Calculated properties

CaMg3Nb5 in P3m1
functional: DFT (r2SCAN)
volume: 20.5 Å³ per atom

orthorhombic BaZn2As2
functional: DFT (r2SCAN)
static permittivity: 22.7

trigonal NbWMn4 in P-3m1
functional: DFT (r2SCAN)
mean Bader basin volume (Nb): 15.5 Å³
mean Bader basin volume (W): 18.2 Å³
mean Bader basin volume (Mn): 12.6 Å³

tetragonal ScVFe2C in P4/mmm
functional: PET-OMat-S (machine-learned potential)
shear modulus (Hill average): 63.78 GPa
Young's modulus (Hill average): 167.1 GPa
elastic constant C11: 264.2 GPa
elastic constant C12: 115.9 GPa
elastic constant C13: 68.41 GPa
elastic constant C33: 287.6 GPa

hexagonal Ba3ZnTiWO9 in P63mc, at T = 600 K
functional: DFT (r2SCAN)
lattice thermal conductivity: 1.5 W/(m K)
isotopically pure lattice thermal conductivity: 1.5 W/(m K)
lattice thermal conductivity in 100 nm grains: 1.4 W/(m K)
lattice thermal diffusivity: 0.54 mm²/s
isochoric heat capacity: 2.81 MJ/(m³ K)
heat capacity weighted anharmonic linewidth percent of frequency: 6.7

(001)-oriented orthorhombic inverse perovskite Ca3SiO surface in Pnma
functional: DFT (r2SCAN)
surface energy: 0.84 J/m²

cubic CdLa3O in Pm-3m, +2% [110] uniaxial strain, lateral dimensions fixed
functional: optB88-vdW
remark: doubtful
density of states within about 0.2 eV of the Fermi level: 0.698 states/eV per atom

hexagonal SrZn3As3 in P63/m
functional: r2SCAN+rVV10
volume: 24.5 Å³ per atom